Within r2SCAN, LiNd2HO3 (Immm) is found to have a conduction-band Fröhlich electron–phonon coupling constant of 1.68, a stabilisation energy of the electron polaron of 116 meV, a conduction-band polaron mass of 0.71 m_0, a dimensionless Fröhlich hole–phonon coupling constant of 2.63, a polaronic binding energy of a hole of 188 meV and a h⁺ polaron eff. mass of 2.0 m_0.
Within r2SCAN, LaNiIrGe2 (I-4m2) is found to have an interband ε2 averaged over 800–2500 nm of 26.
Within r2SCAN+rVV10 with HSE06 band edges, Pm-3m KTaO3(110) on R3m BaTiO3(11-20) is found to have a ΔEv (KTaO3 relative to BaTiO3) of -0.0439 eV and a ΔEc (KTaO3 relative to BaTiO3) of -0.281 eV.
rhombohedral BaAu4In2Bi (R-3m) was studied in r2SCAN, where its formation energy from the elements equals -0.37 eV/atom.